With DFT-PBEsol, we obtain for rock-salt yttrium monoselenide in Fm-3m a D(E) averaged from about 0.2 eV below to about 0.2 eV above EF of 0.488 states/eV per atom, an average electron speed at the Fermi level of 8.544 10⁵ m/s, a G_Hill of 36.04 GPa, a polycrystalline Young's modulus (Hill) of 95.07 GPa, an elastic stiffness coefficient c11 of 222.6 GPa and an elastic stiffness coefficient c12 of 20.06 GPa.
Calculations on a (010)-oriented monoclinic Sr2IrGa2 surface in C2/m (t_film = 8.7 Å) with HISS yield a D(E) averaged from about 0.2 eV below to about 0.2 eV above EF of 0.567 states/eV per atom.
With DFT-r2SCAN, we obtain for tetragonal Lu2PtAg in P4/mmm a D(E) averaged from about 0.2 eV below to about 0.2 eV above EF of 0.528 states/eV per atom, an average electron speed at the Fermi level of 6.934 10⁵ m/s, a polarization-averaged intraband plasma energy of 6.248 eV, an intraband plasma energy for polarisation parallel to the basal plane of 6.269 eV, a free-carrier plasma energy in the c direction of 6.206 eV and a (ρλ)_avg over directions of 9.301 10⁻¹⁶ Ω m².
Calculations on tetragonal Sr2CoPt3Si4 in P-4m2 with r2SCAN+SOC yield a D(E) averaged from about 0.2 eV below to about 0.2 eV above EF of 0.435 states/eV per atom, a maximum local spin moment of 1.203 μ_B and a maximum magnitude of the site-projected orbital moment of 0.018 μ_B.
With WC+SOC, we obtain for CaMg in Pm-3m a D(E) averaged from about 0.2 eV below to about 0.2 eV above EF of 0.929 states/eV per atom and an average electron speed at the Fermi level of 5.328 10⁵ m/s.
Calculations on rhombohedral EuNiCu2 in R3m with DFT-HSE06 yield a D(E) averaged from about 0.2 eV below to about 0.2 eV above EF of 0.299 states/eV per atom, a spin polarization near the Fermi level of 10.88 % and a maximum local spin moment of 6.714 μ_B.
With SCAN+rVV10, we obtain for the (010) surface of ZrInSb2 in Amm2 (4.0 Å film) a D(E) averaged from about 0.2 eV below to about 0.2 eV above EF of 0.843 states/eV per atom.
With DFT-PBEsol, we obtain for orthorhombic ordered Sn0.5Ge0.4Si0.1 in Imm2 ([001]–[100] shear strain: +1.5%) a D(E) averaged from about 0.2 eV below to about 0.2 eV above EF of 0.096 states/eV per atom, an energy difference ΔE with respect to the unstrained lattice of 0.698 meV per atom and a σ_shear of 0.528 GPa.